Calculated properties

triclinic Se1 Te1 in P1; r2SCAN+rVV10 and r2SCAN (remark: signs depend on the cell's orientation); d21 -4.3 pC/N; d22 19.4 pC/N; d23 -2.4 pC/N; d24 1.6 pC/N; d25 -37.1 pC/N; d26 95.0 pC/N